When hexagonal Cr4AuGeC2 (space group P-6m2) is calculated with MACE-MPA-0 (machine-learned potential), the cell volume V (Z = 1) is 92.25 Å³.
When monoclinic Sc3BiSbTe (space group C2/c) is calculated with BEEF-vdW, the cell volume V is 637.4 Å³ and the number of atoms in the cell is 24.